DFT results

trigonal Pt$_2$ZrS$_2$Se$_4$ [P3m1, trigonal] ([11-20]–[1-100] shear strain: +1.5%) was studied in r2SCAN+rVV10, where its computed band gap equals 0.00 eV.

GdO(NO3) [Aem2] was studied in r2SCAN+rVV10, where its computed band gap equals 3.36 eV.

Within optB88-vdW, tetragonal RhRuSrAs$_2$ [I-4m2, tetragonal] is found to have a computed band gap of 0.00 eV.

Within r²SCAN, Ba4AgZn3 [Pmm2] is found to have a computed band gap of 0.00 eV.

Magnéli phase V$_5$O$_9$ was studied in HSE06, where its computed band gap equals 0.83 eV. Experimentally, it has a band gap of 0.2 eV.

TiNi2Al5 [P2/m] was studied in r2SCAN+rVV10, where its computed band gap equals 0.00 eV.

rhombohedral PtNiTe$_2$ [R3m, rhombohedral] was studied in HSE06, where its computed band gap equals 0.00 eV.

hexagonal YS$_3$H$_3$ [P6$_3$/m, hexagonal] was studied in r²SCAN, where its computed band gap equals 2.60 eV.

Within r²SCAN, tetragonal ZnAg$_6$Sb [P4/mmm, tetragonal] is found to have a computed band gap of 0.00 eV.

trigonal MoAgCsCl$_6$ [P312, trigonal] was studied in HSE06, where its computed band gap equals 1.17 eV.

triclinic C$_{32}$H$_{28}$N$_{10}$O$_4$S$_2$ [P-1, triclinic] was studied in HSE06, where its computed band gap equals 2.84 eV.

orthorhombic AgNa$_2$Cl$_3$ [Immm, orthorhombic] (+2% (001) biaxial strain, out-of-plane dimension fixed) was studied in PBE0, where its computed band gap equals 4.69 eV.

Within HSE06+D3(BJ), C8H18N2Te4 [C2/m] (+1.5% biaxial strain in the (100) plane, other dimensions held) is found to have a computed band gap of 1.39 eV.

orthorhombic PbO [Pmn2$_1$, orthorhombic] (in the unit cell of SnO) was studied in rev-vdW-DF2, where its computed band gap equals 1.62 eV. In experiments on unstrained PbO (phase not stated), the band gap is 2.8 eV.

Within r²SCAN, orthorhombic Hf$_2$MnCaN$_4$ [Cmcm, orthorhombic] is found to have a computed band gap of 0.00 eV.

Within DSH, rhombohedral COSe [R3m, rhombohedral] (in the unit cell of COS) is found to have a computed band gap of 6.90 eV.

Sr2SiB2O7 [P-421m] was studied in G0W0 with spin-orbit coupling, where its computed band gap equals 8.22 eV.

The (1 0 0) face of tetragonal HgCd$_2$S$_2$Te [I-4m2, tetragonal] (4.3 Å slab) was studied in HSE06, where its computed band gap equals 1.98 eV.

Zr12PtIn3 [P4/mmm] was studied in r²SCAN, where its computed band gap equals 0.00 eV.

Within rev-vdW-DF2, monoclinic BiLiS [P2$_1$/m, monoclinic] is found to have a computed band gap of 0.00 eV.

Within HISS, the (0 1 0) face of orthorhombic CuAgCs$_2$O$_4$ [Amm2, orthorhombic] (13.0 Å slab) is found to have a computed band gap of 3.32 eV.

rhombohedral Te$_2$As$_2$Se [R-3m, rhombohedral] was studied in PBEsol+D3 (remark: doubtful: the gap is so narrow that the bands may be crossed or inverted), where its computed band gap equals 0.05 eV. Experimentally, Te2As2Se (amorphous) has an optical gap of 1.2 eV (absorption gap extrapolated to 0 K).

monoclinic VYOSe$_2$ [C2/m, monoclinic] was studied in r²SCAN, where its computed band gap equals 0.00 eV.

Ca2AsP [P-6m2] was studied in HSE06, where its computed band gap equals 0.58 eV.